Computed values

[HSE06] HgNa2SiS3Te (#8): lowest optical phonon at the zone centre (negative if imaginary) = 37.12 cm⁻¹
[r2SCAN] ZnIrBa2N (#123), uniaxial strain ∥ [110]: +2%, transverse dimensions constant: lowest optical phonon at the zone centre (negative if imaginary) = 32.46 cm⁻¹
[HSE06] NbHf2As (#123): lowest optical phonon at the zone centre (negative if imaginary) = 92.38 cm⁻¹
[EAM (force field)] CuAuZr4 (#97): lowest optical phonon at the zone centre (negative if imaginary) = 59.75 cm⁻¹
[PBEsol] Y2CrRu2 (Immm): lowest optical phonon at the zone centre (negative if imaginary) = 96.84 cm⁻¹
[PET-OMat-S (machine-learned potential)] CoFeCl3I (#1): lowest optical phonon at the zone centre (negative if imaginary) = 34.90 cm⁻¹
[r2SCAN] PtFeSe4 (#14) (remark: doubtful): lowest optical phonon at the zone centre (negative if imaginary) = 67.02 cm⁻¹
[MACE-MPA-0 (machine-learned potential)] Zr3N (P6322): lowest optical phonon at the zone centre (negative if imaginary) = 94.38 cm⁻¹
[PBEsol] GaTaO4 (gallium tantalate) (#12): lowest optical phonon at the zone centre (negative if imaginary) = 84.71 cm⁻¹, mean electronic relative permittivity = 4.276, mean lattice thermal conductivity at 300 K = 8.326 W/(m K), mean lattice thermal conductivity at 300 K with a single isotope of each element = 8.336 W/(m K), long-wavelength refractive index (mean over directions) = 2.068
[PBEsol] YAl3O6 (R3), +2.25% uniaxial strain along [0001], other dimensions held: lowest optical phonon at the zone centre (negative if imaginary) = 164.2 cm⁻¹, mean electronic relative permittivity = 3.758, long-wavelength refractive index (mean over directions) = 1.939, birefringence (extraordinary less ordinary index) = -0.030
[PBEsol] Cu4CaAs2 (#166), under +4.5% shear between [0001] and [1-100]: lowest optical phonon at the zone centre (negative if imaginary) = 64.95 cm⁻¹
[PBEsol] PbMn4Nb (#216): lowest optical phonon at the zone centre (negative if imaginary) = 115.1 cm⁻¹